Task: estimate the r²SCAN+rVV10 result for AuInS2 in I-42m.
Answer: unit cell volume (16 atoms) 402.9 Å³

Task: estimate the DFT (r2SCAN) result for HgCd$_2$S$_2$Se in I4mm, no. 107.
Answer: unit cell volume (12 atoms) 258.0 Å³

Task: estimate the r²SCAN+rVV10 result for Au$_3$ScO$_6$ in P$\bar{3}$m1, no. 164.
Answer: unit cell volume (10 atoms) 133.9 Å³

Q: What does DFT (PBEsol) give for RuNiAl2 in P4/mmm?
A: The unit cell volume (Z = 1) is 50.10 Å³.

Task: estimate the TPSS result for BaSrHfSnO$_6$ in F$\bar{4}$3m, no. 216.
Answer: unit cell volume 566.6 Å³, number of atoms in the cell 40 and volume per atom 14.17 Å³

Task: estimate the MACE-MPA-0 (machine-learned potential) result for Sc$_2$Au$_3$In$_2$ in R$\bar{3}$m, no. 166.
Answer: unit cell volume (hexagonal axes) 453.4 Å³ and number of atoms in the cell 21

Q: What does GFN1-xTB (tight binding) give for AlB3N3P in Cm?
A: The unit cell volume (16 atoms) is 164.6 Å³.

Task: estimate the DFT (r2SCAN) result for ScPb$_2$NbO$_6$ in Pmm2, no. 25.
Answer: unit cell volume 139.2 Å³ and number of atoms in the cell 10

Q: What does DFT (PBEsol) give for SrCaMg$_4$Zn$_2$Sn$_2$ in Amm2, no. 38?
A: The unit cell volume is 490.8 Å³ and the number of formula units Z is 2.

Task: estimate the hybrid DFT (HSE06) result for MgErIr$_4$ in F$\bar{4}$3m, no. 216.
Answer: unit cell volume 404.9 Å³ and number of formula units Z 4

Q: What does PET-OMAD-S+D3(BJ) (machine-learned potential) give for Ga$_5$PAs$_4$ in R3m, no. 160?
A: The unit cell volume (hexagonal axes, 30 atoms) is 644.6 Å³.

Q: What does r²SCAN+rVV10 give for Ba$_3$Pt$_2$Te in P6$_3$/mmc, no. 194?
A: The unit cell volume is 424.2 Å³ and the number of atoms in the cell is 12.

Q: What does DFT (r2SCAN) give for Y$_2$Cr$_2$B$_3$ in C2/m, no. 12?
A: The unit cell volume (Z = 2) is 214.2 Å³.

Task: estimate the revPBE result for CuSnF6 in R-3.
Answer: unit cell volume (hexagonal axes, Z = 3) 351.0 Å³ and volume per atom 14.63 Å³

Q: What does DFT (r2SCAN) give for Sr$_4$Zr$_4$O$_{11}$ in Amm2, no. 38?
A: The unit cell volume is 559.4 Å³ and the number of atoms in the cell is 38.

Q: What does DFT (r2SCAN) give for Cs$_3$Cd$_8$Sn in I$\bar{4}$m2, no. 119?
A: The unit cell volume (24 atoms) is 823.9 Å³.